Computed values

Compound, Symmetry, System, Method, Remark, Result
Mn2Al3Si3O11(OH)3, P21/m, -, "PET-OMat, Reuss's bound at 300 K, on a structure that the potential relaxed and DFT didn't", -, bulk modulus 119 GPa
Ba3Fe2O7, I4/mmm, -, r2SCAN+U, -, principal component of the electric field gradient at the iron site -3.32 ×10²¹ V/m²; electric field gradient asymmetry η at the iron nucleus 0.00
Hf7TaNi4, Imma, -, r2SCAN meta-GGA, -, theoretical E_g 0.00 eV
VO(AsO4), P21/c, -, r2SCAN meta-GGA, -, NN V–O separation 1.56 Å; NN As–O separation 1.68 Å
Cs3TaSe4, I-42m, under an applied pressure of 1.5 GPa, DFT (PBEsol), -, orientationally averaged effective hole mass (harmonic average) 1.579 m_0
MgAl, P4/mmm, -, r2SCAN meta-GGA, -, V/N 18.9 Å3/atom
DyRu2Zn20, Fd-3m, -, r2SCAN meta-GGA, -, principal component of the electric field gradient at the dysprosium site 0.00 ×10²¹ V/m²; principal component of the electric field gradient at the ruthenium site -8.49 ×10²¹ V/m²; electric field gradient asymmetry η at the ruthenium nucleus 0.00; magnitude of C_Q(Ru) 94.4 MHz; highest Ru NQR frequency 28.3 MHz
W, Fd-3m, "+2.25% biaxial strain parallel to (001), zero out-of-plane strain", r2SCAN meta-GGA, -, mean nearest-neighbour distance 2.776 Å; smallest first-neighbour distance of tungsten 2.631 Å; distance from W to its farthest first-shell neighbor 3.235 Å
Ru2RhNi, P2/m, -, r2SCAN meta-GGA, -, average band velocity magnitude at E_F 3.679 10⁵ m/s; isotropically averaged Drude plasma energy 7.503 eV; mean ρ_0 × λ over crystal directions 4.617 10⁻¹⁶ Ω m²
Rb6GeCl8, R-3, -, HSE06 hybrid DFT, -, theoretical E_g 5.03 eV
WMo3S8, P-6m2, -, r2SCAN and r2SCAN+rVV10, -, n (E ⊥ c) 3.785; refractive index for polarisation parallel to the c-axis 2.385
h-BN, P63/mmc, C on N's site next to interstitial H, HSE06 hybrid DFT, C_N–H_i(-2) is lower with its parts further apart, total magnetic moment in charge state -2 0 μB
Rb2SiAs2 (130) surface, Ibam, Rb termination above As and As, r2SCAN+rVV10, -, surface formation energy 0.30 J/m²
C22H26N4O4, P-1, -, r2SCAN+rVV10, -, bulk modulus 15 GPa
BaIn6Al2, P4/mmm, -, r2SCAN meta-GGA, doubtful, "near-Fermi-level density of states (DOS, window half-width ≈ 0.2 eV) 0.547 states/eV per atom"
Ag4Hg3Sn2Se9, P1, -, r2SCAN+rVV10, -, 4d orbital population per Ag atom (occupied states) 9.8; occupied Ag 4d band center relative to the valence band maximum -3.34 eV; 5d orbital population per Hg atom (occupied states) 9.9; occupied Hg 5d band center relative to the valence band maximum -6.78 eV; 5s orbital population per Sn atom (occupied states) 1.3; occupied Sn 5s band center relative to the valence band maximum -8.21 eV